{"compound": "Cl6Rh2Se9", "space_group": "I4_1/a", "method": "r2SCAN+rVV10", "unit cell volume [Å³]": 3512, "number of atoms in the cell": 136}
{"compound": "CoPa2S5Zr", "space_group": "Cmc2_1", "method": "r2SCAN", "unit cell volume (Z = 4) [Å³]": 672.1}
{"compound": "C26H22CuN8O12", "space_group": "P-1", "method": "r2SCAN+rVV10", "unit cell volume [Å³]": 662.4, "number of formula units Z": 1}
{"compound": "V6BC3", "space_group": "Amm2", "method": "PET-OMat-S (machine-learned potential)", "unit cell volume [Å³]": 186.5, "number of formula units Z": 2}
{"compound": "GdKTe4", "space_group": "P4/nbm", "method": "PET-OMat-S (machine-learned potential)", "unit cell volume (12 atoms) [Å³]": 425.8}
{"compound": "AlAsC2Ta4", "space_group": "P-6m2", "method": "SOGGA", "unit cell volume (8 atoms) [Å³]": 112.0}
{"compound": "C5Mo2TaW2", "space_group": "P3m1", "method": "r2SCAN", "unit cell volume (Z = 1) [Å³]": 105.8, "volume per atom [Å³]": 10.58}
{"compound": "C10H15CuN3O4", "space_group": "P-1", "method": "r2SCAN+rVV10", "unit cell volume (66 atoms) [Å³]": 590.0}
{"compound": "AlBi3Mo4N12", "space_group": "C2", "method": "r2SCAN", "unit cell volume (Z = 2) [Å³]": 583.1}
{"compound": "Al2LuO6Sc", "space_group": "Pmc2_1", "method": "r2SCANh", "unit cell volume [Å³]": 191.0, "number of atoms in the cell": 20}
{"compound": "Pt2RbSe3", "space_group": "R-3m", "method": "r2SCAN", "unit cell volume (hexagonal axes, 36 atoms) [Å³]": 978.3}
{"compound": "Ag3Cu2", "space_group": "C2/m", "method": "HSE06", "unit cell volume [Å³]": 155.3, "number of atoms in the cell": 10}
{"compound": "Ba2IrSi5", "space_group": "Amm2", "method": "r2SCAN", "unit cell volume [Å³]": 345.4, "number of formula units Z": 2}
{"compound": "Cl6CrRbV", "space_group": "P312", "method": "HSE06", "unit cell volume [Å³]": 257.5, "number of atoms in the cell": 9, "volume per atom [Å³]": 28.61}
{"compound": "HfMnC", "space_group": "P-62m", "method": "r2SCAN", "unit cell volume [Å³]": 99.90, "number of formula units Z": 3}
{"compound": "LiO4RbZn3", "space_group": "Cm", "method": "r2SCAN", "unit cell volume (18 atoms) [Å³]": 227.1}
{"compound": "Pd5TiZn", "space_group": "P4/mmm", "method": "SG4", "unit cell volume [Å³]": 106.1, "number of atoms in the cell": 7, "volume per atom [Å³]": 15.16}
{"compound": "KMnO2", "space_group": "Pmn2_1", "method": "PBE0", "unit cell volume [Å³]": 107.0, "number of formula units Z": 2}
{"compound": "BaHf2O6Sr", "space_group": "I-42m", "method": "MACE-MPA-0 (machine-learned potential)", "unit cell volume (20 atoms) [Å³]": 288.5}
{"compound": "BGa3P4", "space_group": "Amm2", "method": "PET-MAD-S 1.6 (machine-learned potential)", "unit cell volume [Å³]": 301.8, "number of atoms in the cell": 16, "volume per atom [Å³]": 18.86}
{"compound": "MgZr3Os2", "space_group": "P4/mmm", "method": "r2SCAN", "unit cell volume [Å³]": 112.3, "number of atoms in the cell": 6}
{"compound": "AlCu2Sr", "space_group": "R-3m", "method": "r2SCAN", "unit cell volume (hexagonal axes) [Å³]": 253.7, "number of atoms in the cell": 12}
{"compound": "Bi4Se3", "space_group": "R-3m", "method": "PBEsol", "unit cell volume (hexagonal axes, 21 atoms) [Å³]": 621.7}
{"compound": "Co5Li", "space_group": "P4/mmm", "method": "HSE06", "unit cell volume (6 atoms) [Å³]": 71.78}
{"compound": "AuHfLi2", "space_group": "F-43m", "method": "vdW-DF3-opt2", "unit cell volume [Å³]": 262.9, "number of atoms in the cell": 16}
{"compound": "Ba3HfMn2O9", "space_group": "P-3m1", "method": "r2SCAN", "unit cell volume [Å³]": 189.3, "number of formula units Z": 1, "volume per atom [Å³]": 12.62}
{"compound": "Al2As3In", "space_group": "Cmc2_1", "method": "PET-OMat-S (machine-learned potential)", "unit cell volume [Å³]": 607.8, "number of atoms in the cell": 24, "volume per atom [Å³]": 25.32}
{"compound": "AgPd2Sc3", "space_group": "P4/mmm", "method": "mBEEF", "unit cell volume [Å³]": 111.8, "number of formula units Z": 1}
{"compound": "MgS (magnesium sulfide)", "space_group": "R3m", "method": "PBEsol", "unit cell volume (hexagonal axes, 18 atoms) [Å³]": 406.1}
{"compound": "tiemannite (mercury selenide)", "method": "r2SCAN", "unit cell volume (Z = 4) [Å³]": 237.5, "volume per atom [Å³]": 29.69}
{"compound": "Ba3O", "space_group": "Cmme", "method": "SevenNet-0 (machine-learned potential)", "remark": "doubtful: it relaxed to a cell whose proportions differ from the given one's by over 8%", "unit cell volume [Å³]": 816.2, "number of formula units Z": 4}
{"compound": "γ-bismuth stannate", "method": "SevenNet-0 (machine-learned potential)", "unit cell volume (88 atoms) [Å³]": 1238}